triclinic C14H10BrF3O4 (space group P-1) by r²SCAN+rVV10 → ΔE_hull 256 meV atom⁻¹, cohesive energy (E_coh) 5.06 eV atom⁻¹, mass density 1.91 g/cm3
monoclinic CuO6ReSr2 (space group C2/m) by r²SCAN → ΔE_hull 50 meV atom⁻¹, cohesive energy (E_coh) 5.45 eV atom⁻¹, mass density 6.89 g/cm3, energy of formation including the spin-orbit interaction -2.233 eV atom⁻¹
Na3PaF7 (space group Cm) by r²SCAN → ΔE_hull 40 meV atom⁻¹, cohesive energy (E_coh) 4.94 eV atom⁻¹, mass density 4.29 g/cm3, energy of formation including the spin-orbit interaction -3.509 eV atom⁻¹
trigonal Cl9Cs3Mn2Pb (space group P-3m1) by r²SCAN+U+rVV10 → ΔE_hull 10 meV atom⁻¹, mass density 3.94 g/cm3, energy of formation including the spin-orbit interaction -1.881 eV atom⁻¹
monoclinic K2O6Rb3Re (space group C2/m) by r²SCAN → ΔE_hull 0.0 meV atom⁻¹, cohesive energy (E_coh) 4.18 eV atom⁻¹, mass density 4.82 g/cm3, energy of formation including the spin-orbit interaction -1.800 eV atom⁻¹
triclinic C13H15N3O5 (space group P-1) by r²SCAN+rVV10 → ΔE_hull 153 meV atom⁻¹, cohesive energy (E_coh) 4.93 eV atom⁻¹, mass density 1.52 g/cm3
monoclinic C19H16O (space group Cc) by r²SCAN+rVV10 → ΔE_hull 174 meV atom⁻¹, cohesive energy (E_coh) 5.23 eV atom⁻¹, mass density 1.28 g/cm3
orthorhombic CaO3Zr (space group Pbam) by r²SCAN → ΔE_hull 27 meV atom⁻¹, cohesive energy (E_coh) 6.83 eV atom⁻¹, mass density 4.55 g/cm3 [measured: CaO3Zr (perovskite type, Pnma): density = 4.621 g/cm³ (X-ray cell volume)]
rhombohedral NaO12Ti2V3 (space group R-3c) by r²SCAN → ΔE_hull 0.0 meV atom⁻¹, cohesive energy (E_coh) 6.04 eV atom⁻¹, mass density 2.93 g/cm3
trigonal Al2O8PbTi2 (space group P-3) by r²SCAN → ΔE_hull 86 meV atom⁻¹, cohesive energy (E_coh) 6.17 eV atom⁻¹, mass density 4.02 g/cm3, energy of formation including the spin-orbit interaction -2.908 eV atom⁻¹
tetragonal BiMnO4 (space group I4_1/a) by r²SCAN+U → ΔE_hull 188 meV atom⁻¹, mass density 7.24 g/cm3, energy of formation including the spin-orbit interaction -1.268 eV atom⁻¹
orthorhombic La2O4Sr (space group Cmcm) by r²SCAN → ΔE_hull 78 meV atom⁻¹, cohesive energy (E_coh) 6.41 eV atom⁻¹, mass density 5.86 g/cm3
triclinic Ag14Sn2Te9 (space group P-1) by r²SCAN+rVV10 → ΔE_hull 79 meV atom⁻¹, cohesive energy (E_coh) 2.99 eV atom⁻¹, mass density 7.46 g/cm3, energy of formation including the spin-orbit interaction -0.029 eV atom⁻¹
monoclinic F9H3Np (space group Cc) by r²SCAN+rVV10 → ΔE_hull 28 meV atom⁻¹, cohesive energy (E_coh) 4.06 eV atom⁻¹, mass density 3.72 g/cm3, energy of formation including the spin-orbit interaction -2.551 eV atom⁻¹
orthorhombic MnRb2S3 (space group Cmce) by r²SCAN+rVV10 → ΔE_hull 78 meV atom⁻¹, cohesive energy (E_coh) 3.49 eV atom⁻¹, mass density 3.04 g/cm3
monoclinic Li2SO4·H2O (space group P2_1) by r²SCAN → ΔE_hull 0.0 meV atom⁻¹, cohesive energy (E_coh) 4.24 eV atom⁻¹, mass density 2.08 g/cm3 [measured: density = 2.06 g/cm³ (monoclinic)]